Formula & Space group & System & Method & Remark & Result \\
\hline
CaYMgZn & P4mm, #99 & - & r2SCAN meta-GGA & - & plasma frequency ω$_p$ 3.94 eV; r.m.s. Fermi speed 4.86 ×10⁵ m/s; ρλ 16.6 ×10⁻¹⁶ Ω m²; smallest intraband plasma frequency 3.86 eV; maximum plasma frequency 3.97 eV; figure of merit ρλ along the optimal transport axis 16.0 ×10⁻¹⁶ Ω m² \\
LaCo$_4$Ge$_2$ & P4$_2$/mnm, #136 & - & r2SCAN meta-GGA & - & mean Bader basin volume V$_{Bader}$ of La 20.1 Å3; mean Bader basin volume V$_{Bader}$ of Co 13.0 Å3; mean Bader basin volume V$_{Bader}$ of Ge 17.6 Å3 \\
ScV2Ni9 & P4/mmm & - & r2SCAN + SOC & - & MCA energy -0.046 meV per magnetic atom \\
MnNi$_2$Rh$_3$ & Cmmm, #65 & - & r2SCAN meta-GGA & - & atomic volume 12.7 Å^3/atom \\
Ti$_5$FeZn$_4$ & P4/mmm, #123 & - & r2SCAN meta-GGA & - & atomic volume 15.0 Å^3/atom \\
ordered Mg$_{0.8}$Zn$_{0.2}$S & R3m, #160 & - & r2SCAN+rVV10 & - & lattice contribution to the thermal conductivity along a at 300 K (Boltzmann transport, r2SCAN functional) 20.36 W/(m K); BTE-calculated b-direction phonon thermal conductivity κ$_{ph}$ at 300 K in r2SCAN 20.36 W/(m K); c-axis lattice thermal conductivity at 300 K from the Boltzmann transport equation with r2SCAN 10.66 W/(m K); phonon MFP at 50% of cumulative κ$_L$ at 300 K from the Boltzmann transport equation with r2SCAN 56.1 nm; lattice contribution to the thermal conductivity at 300 K (directional average, single isotope per element, r2SCAN + BTE) 17.90 W/(m K); four-phonon contribution to the total scattering rate of heat-carrying phonons at 300 K (BTE, r2SCAN) 10.3 % \\
Y$_2$O$_2$Se & P$\bar{3}$m1, #164 & +1.2% biaxial strain in the (0001) plane & DFT-LDA & - & ΔE vs. the undeformed cell 3.456 meV per atom; mean in-plane stress (negative in compression) 2.833 GPa \\
BaCu2Zn5 & Immm & - & r2SCAN meta-GGA & - & modulus of rigidity 20.5 GPa; Young's modulus of elasticity 53.8 GPa; Poisson's coefficient ν 0.32; density ρ 6.66 g/cm3; bulk modulus −V(∂P/∂V) 46.2 GPa; universal anisotropy 0.55 \\
V5WCr4 & P4/mmm & - & r2SCAN meta-GGA & - & computed band gap including spin-orbit coupling 0.00 eV \\
BaPd$_2$Ge$_2$ & I4/mmm, #139 & - & r2SCAN meta-GGA & - & C$_{abs}$/V of a small sphere in water (400–700 nm) 31 μm²/μm³; C$_{abs}$/V of a small sphere in water (700–1350 nm) 7.6 μm²/μm³ \\
TiSi$_2$ (111) (Fddd)/trirutile ZnSb$_2$O$_6$ (100) contact & - & - & r2SCAN+rVV10 with HSE06 band edges & this method failed a lab check: a barrier's change between two metals on one substrate & n-type Schottky barrier height -0.52 eV; p-type Schottky barrier height 3.34 eV \\
monoclinic ZrTe$_3$ (001) on bcc W (110) & - & - & r2SCAN+rVV10 & - & work of separation (WoS) 1.77 J m⁻²; shortest interatomic distance across the interface 2.77 Å; work function difference (ZrTe$_3$ minus W) 0.01 eV \\
YTiCu & P4/nmm, #129 & - & MACE-MPA-0 (machine-learned potential) & - & G$_{VRH}$ 18.74 GPa; Young's modulus (Voigt–Reuss–Hill average) 51.27 GPa; elastic constant C$_{11}$ 81.64 GPa; elastic constant C$_{12}$ 67.10 GPa; elastic constant C$_{13}$ 52.35 GPa; elastic constant C$_{33}$ 78.55 GPa \\
B19 WIr & Pmma, #51 & - & r2SCAN meta-GGA & - & ΔH$_f$ -0.30 eV per atom \\
ScZr$_5$Rh$_6$ & Cmmm, #65 & (010) slab, 13.8 Å film & HSE06 hybrid DFT & - & computed bandgap 0.00 eV \\
Al4C2SeS & I-4 & Mg on Al's site & r2SCAN with HSE06 band edges & - & reorganization energy for electron capture by the q = 0 defect 0.29 eV; average vibrational quantum for electron capture by a centre of charge 0 55 meV; lower-bound Huang-Rhys factor for capture of an electron by the defect with charge 0 5.3 \\
Ag$_6$W$_3$O$_8$(TeO$_3$)$_4$ & C2/c, #15 & $\mathrm{Mn_{Te}}$ center, site 8f at 0.08 0.36 0.04 & r2SCAN with HSE06 band edges & - & number of unpaired spins in charge state +2 1; number of unpaired spins in charge state +1 2; number of unpaired spins in charge state 0 3; number of unpaired spins in charge state -1 4; number of unpaired spins in charge state -2 5 \\
Sr$_2$SF$_2$ & I4/mmm, #139 & - & MGGAC & doubtful & orientationally averaged effective hole mass (harmonic average) 1.157 m_0 \\
RbUI$_6$ & C2/m, #12 & - & r2SCAN+rVV10 shifted to the HSE06 gap & - & computed absorption edge offset above E$_g$ 0.29 eV; energy at which direct absorption first reaches 10 per micrometre 2.08 eV; 589 nm absorption coefficient due to k-conserving transitions 11 per μm; theoretical maximum power conversion efficiency of a 0.5 μm thick solar cell from direct absorption 23.0 % \\
Ni$_2$PaRuO$_8$ & Cmmm, #65 & - & r2SCAN meta-GGA & - & average spin moment per Ni atom including induced moments 1.84 μ_B; average spin moment per Ru atom including induced moments 0.70 μ_B \\
Ru$_2$CoAl$_3$ & P4/mmm, #123 & (101) slab, 13.9 Å film & GGA-PBEsol & - & surface energy 2.81 J m⁻² \\
Hf2Se3S & P-3m1 & electrons & HSE06 + SOC & - & Seebeck coefficient (1e+18 cm⁻³ doping, 900 K) -646 uV/K; Seebeck coefficient (1e+19 cm⁻³ doping, 900 K) -511 uV/K; Seebeck coefficient (1e+20 cm⁻³ doping, 900 K) -319 uV/K; Seebeck coefficient (1e+21 cm⁻³ doping, 900 K) -155 uV/K \\
kesterite Cu$_2$BeSnSe$_4$ & - & $\mathrm{N_{Se}}$ center & DD-RSH-CAM & - & (0/-) charge transition level above the VBM 0.70 eV; (0/-) charge transition level below the CBM 0.83 eV \\
ThAu$_2$Si$_2$ & I4/mmm, #139 & - & r2SCAN meta-GGA & - & plasma frequency ω$_p$ 4.25 eV; r.m.s. Fermi speed 6.84 ×10⁵ m/s; ρλ 19.4 ×10⁻¹⁶ Ω m²; smallest intraband plasma frequency 3.55 eV; maximum plasma frequency 4.56 eV; figure of merit ρλ along the optimal transport axis 17.0 ×10⁻¹⁶ Ω m² \\
Rh$_2$WGa & P4/mmm, #123 & - & r2SCAN meta-GGA & - & imaginary part of the interband dielectric function at 3 eV 20; imaginary part of the interband dielectric function at 5 eV 12 \\
In$_3$P$_2$Sb & P3m1, #156 & $\mathrm{P_{Sb}}$[0] center (site 1 of 2), 48-atom cell & B1WC & - & computed largest gap near E$_F$ 0.426 eV; computed HOMO-LUMO gap 0.426 eV \\
Sc$_2$SnP & R$\bar{3}$m, #166 & - & r2SCAN meta-GGA & - & mean imaginary part of the interband dielectric function from 800 to 2500 nm 26 \\
Cs$_4$Hg$_3$F$_{10}$ & I4/mmm, #139 & - & HSE06 hybrid DFT & - & computed bandgap 2.81 eV \\
Sr$_{32}$RhSn$_{16}$ & Im$\bar{3}$m, #229 & - & r2SCAN meta-GGA & - & atomic volume 41.7 Å^3/atom \\
YScNb3C4 & Cm & - & PET-OMAD-S (machine-learned potential) & - & atomic volume 13.3 Å^3/atom \\
BaAg$_2$SnSe$_4$ & I222, #23 & - & HSE06 hybrid DFT & - & computed minimum direct band gap 1.23 eV \\
Cs4La3SmSe8 & R-3m & - & r2SCAN+rVV10 & - & ΔH$_f$ -2.08 eV per atom \\